formula & space group & method & result \\
\hline
Ta$_2$WVC$_4$ & Pmm2 & optPBE-vdW & cell volume V (8 atoms) 87.40 Å³ \\
Fe2PdCo6 & C2/m & PBEsol & cell volume V 200.6 Å³; number of formula units Z 2 \\
lithium aluminum ditelluride & R3m & PBE & cell volume V (hexagonal axes, 12 atoms) 366.6 Å³ \\
fluorite CdF2 & Fm-3m & AFQMC & cell volume V (Z = 4) 155.4 Å³ \\
Ti$_4$Ni$_3$Ag$_5$Al$_4$ & P$\bar{4}$3m & HSE06 & cell volume V 239.6 Å³; number of formula units Z 1 \\
Ag2HgSiO4 & I-4 & r²SCAN & cell volume V (Z = 2) 217.6 Å³ \\
PbSnS$_2$ & Pmc2$_1$ & vdW-DF3-opt2 & cell volume V (Z = 2) 201.8 Å³ \\
Sc5Pt4Au & P4/mmm & r²SCAN & cell volume V 180.4 Å³; number of formula units Z 1; volume per atom 18.04 Å³ \\